Computed values

Ca5Ta4O15 (space group P-3c1) by r2SCANh => magnetic moment 0.00 μB/formula unit
Hf2Cu2In (space group P4/mbm) by r2SCAN meta-GGA => magnetic moment 0.00 μB/formula unit
Cu2CdSnO4 (space group P4mm) by optB88-vdW (remark: doubtful) => magnetic moment 0.00 μB/formula unit
Pt3PbP (space group P4/nmm) by r2SCAN+rVV10 => magnetic moment 0.00 μB/formula unit
Ca2Bi2TeCl5 (space group R-3m) by r2SCAN+rVV10 => magnetic moment 0.00 μB/formula unit
BaBi3O4SeBr (space group P4/nmm) by r2SCAN meta-GGA => magnetic moment 0.00 μB/formula unit
PaIrZn (space group Pnma) by DFT (PBEsol) => magnetic moment 0.00 μB/formula unit
Mn3RuSi (space group P4/nmm) by r2SCAN meta-GGA (remark: the magnetic order is undecided) => magnetic moment 0.24 μB/formula unit
Ba2Mn2As2O (space group P-4m2) by r2SCAN meta-GGA => magnetic moment 0.00 μB/formula unit
PrAuIn (space group P-62m) by r2SCAN meta-GGA (remark: 4f moments left out) => magnetic moment 0.00 μB/formula unit
CeB2C (space group R-3m) by r2SCAN meta-GGA => magnetic moment 0.00 μB/formula unit
Lu2Mg3Sn3 (space group P4/mmm) by r2SCAN meta-GGA => magnetic moment 0.00 μB/formula unit
Hg3Se2Br2 (space group Pmc2_1) by HSE06+D3 => magnetic moment 0.00 μB/formula unit
Cr3SiTe3 (space group Cm) by r2SCAN meta-GGA => magnetic moment 3.18 μB/formula unit
Ba3RuMnO7 (space group I4mm) by PBE+U (remark: another spin order may be lower) => magnetic moment 6.37 μB/formula unit
lead monosulfide (space group C2/m) by r2SCAN meta-GGA => magnetic moment 0.00 μB/formula unit